Within DFT-HSE06, TiC2O6 in P2_1/c is found to have a net magnetic moment μ of 0.0 Bohr magnetons per atom.
Within r2SCAN+U, Fe2Mg3O7 in Cmc2_1 (temp. 600 K) is found to have a phonon frequency below which 50% of the heat is carried for a grain size of 100 nm of 87 cm⁻¹ and a phonon frequency below which 90% of the heat is carried for a grain size of 100 nm of 390 cm⁻¹.
ScGdO3 in Pnma was studied in derived from displacements and Berry phases for the dielectric response (r2SCAN), where its wavenumber of the lowest infrared-active vibration equals 98 cm⁻¹.
Within DFT-r2SCAN, SnAg2CaF8 in P2/m is found to have a bulk modulus K of 35 GPa.
The (103) surface of BaMg5Ag2 in Immm (ending in Ag over BaMg5) was studied in DFT-r2SCAN, where its mean of the two principal surface stresses (tension positive) equals 0.2 N/m.
Within DFT-r2SCAN, SnMg2Se4 in Pnma is found to have a bulk modulus K of 46 GPa.
Within DFT-PBEsol, Li2SiS3 in Cc is found to have an average distance from Li to its 4 nearest neighbors of 2.446 Å.
ordered Mg0.125Cd0.875Te (210) in F-43m was studied in r2SCAN+rVV10, where its E_surf equals 0.6 J/m^2.
Within r2SCAN+rVV10, AlZn2CuS4 in I-4 is found to have a bulk modulus K of 86 GPa.
Within DFT-r2SCAN, Ca2Ni3PtSb4 in P-4m2 is found to have an electronic density of states N(EF) with SO coupling of 0.51 per eV per atom.
K2RuO4 in Pnma was studied in DFT-r2SCAN, where its nearest-neighbour Ru–O distance equals 1.76 Å and its nearest-neighbour K–O distance equals 2.59 Å.
Within DFT (LDA), Cr4WHf in F-43m is found to have a DOS within ~0.4 eV of EF of 1.068 states/eV per atom.
Within DFT-r2SCAN, Hg3LiPd2Y6 in I4mm is found to have a lowest optical-branch frequency at the BZ center (negative for an imaginary mode) of 36.92 cm⁻¹.
Within DFT-r2SCAN, Co2NiIr in I-4m2 is found to have an electronic density of states N(EF) with SO coupling of 0.72 per eV per atom and a cohesive energy including spin-orbit coupling of 5.06 eV per atom.
MnPO4F (01-1) in P-1 (outermost layer a half-occupied layer of O, subsurface P, a half-occupied layer of O and 2 O, from the bulk band edges) was studied in r2SCAN+U, where its valence band maximum below the vacuum level equals 8.4 eV.
Within DFT-PBEsol, Pt3PdNi2Sb6 in R-3 is found to have a speed of sound (longitudinal, polycrystalline) of 4.053 km s⁻¹, a polycrystalline shear wave velocity of 1.835 km s⁻¹ and a Debye temperature derived from elastic moduli of 229.6 K.
P-6m2 MoP(10-11) on P-3m1 TiS2(0001) was studied in r2SCAN+rVV10 (remark: this method failed a lab check: work of separation), where its work of interfacial separation equals 1.43 J/m^2.
Within DFT-HSE06, WCd2MgO6 in R3 is found to have a theoretical band-gap energy of 4.1 eV.
PtTe in Cmcm was studied in HISS+SOC, where its DOS within ~0.2 eV of EF equals 0.307 states/eV per atom and its mean Fermi velocity ⟨vF⟩ equals 9.629 10⁵ m/s.
Within DFT-r2SCAN, EuSbO2Br in Cmcm is found to have a saturation magnetic polarisation Js of 0.83 T.
Within rev-vdW-DF2, ordered Hf0.75Zr0.25S2 in R-3m is found to have a mean atomic volume of 23 A^3/atom.
Al3Sc in R-3m was studied in DFT-r2SCAN, where its a-axis resistivity at 300 K equals 14 uOhm cm and its c-axis resistivity at 300 K equals 16 uOhm cm.
Within DFT-r2SCAN, Pt12CoMg3 in P4/mmm is found to have an electronic density of states N(EF) with SO coupling of 0.85 per eV per atom and a cohesive energy including spin-orbit coupling of 4.95 eV per atom.
Within r2SCAN+rVV10, AgBC4N4 in P-43m (+1.6% biaxial strain in the (001) plane, other dimensions held) is found to have a lowest photon energy hν with α ≥ 10 μm⁻¹ of 4.745 eV, a reflectance (589 nm) of 5.816 %, an index of refraction at 589 nm of 1.636, a k (589 nm) of 0.000, an index of refraction at 193 nm of 1.654 and a k (193 nm) of 0.009.